DFT results

Task: estimate the PET-OMAD-S (machine-learned potential) result for LiWO2 [R-3m, #166].
Answer: volume of the conventional unit cell (hexagonal axes, Z = 3) 107.3 Å³ and volume per atom 8.944 Å³

Task: estimate the PBEsol result for Li2CAs2 [I4/mmm, #139].
Answer: unit cell volume (Z = 2) 262.5 Å³ and volume per atom 26.25 Å³

Task: estimate the r2SCAN result for Ir3Sn2Bi [P-62m].
Answer: volume of the conventional unit cell 242.9 Å³, number of formula units Z 2 and volume per atom 20.24 Å³

Q: What does PET-MAD-S 1.6 (machine-learned potential) give for ordered KAlSe0.5S1.5 [P1, #1]?
A: The cell volume V (8 atoms) is 250.3 Å³.

Task: estimate the PBEsol result for Ga4NP2As [I-42m, #121].
Answer: volume of the unit cell 288.1 Å³ and number of formula units Z 2

Task: estimate the r2SCAN result for monoclinic BaBiO3 [C2/m].
Answer: unit cell volume (Z = 4) 332.0 Å³

Q: What does r2SCAN give for Na4CaSc(PO4)3 [R3c]?
A: The unit cell volume (hexagonal axes) is 1595 Å³ and the number of formula units Z is 6.

Task: estimate the HISS result for B11 TiAg [P4/nmm].
Answer: cell volume V 68.93 Å³ and number of atoms in the cell 4

Task: estimate the r2SCAN result for MoNi2Si2 [P2_1/m, #11].
Answer: unit cell volume 1000 Å³ and number of formula units Z 16

Task: estimate the HSE06 result for K2PtO [P4/mmm, #123].
Answer: unit cell volume (Z = 2) 254.1 Å³

Q: What does r2SCAN give for SmPN2 [Pmmn, #59]?
A: The unit cell volume is 133.2 Å³ and the number of formula units Z is 2.

Q: What does PBEsol give for BaSn2S3 [P-3m1, #164]?
A: The volume of the conventional unit cell (6 atoms) is 159.1 Å³.

Task: estimate the PET-OMat-S (machine-learned potential) result for titanium(IV) oxide (TiO2) [C2/m, #12].
Answer: unit cell volume 216.3 Å³ and number of atoms in the cell 18

Task: estimate the HSE06 result for V3Mo3Ni2 [R32, #155] (remark: doubtful: the cell isn't fully relaxed).
Answer: unit cell volume (hexagonal axes) 322.1 Å³ and number of formula units Z 3

Q: What does PBE give for CdZn2Se3 [I-4m2, #119]?
A: The unit-cell volume (12 atoms) is 306.4 Å³.

Q: What does PET-MAD-S 1.6 (machine-learned potential) give for YPt3P [P4mm, #99]?
A: The unit cell volume (Z = 1) is 87.44 Å³.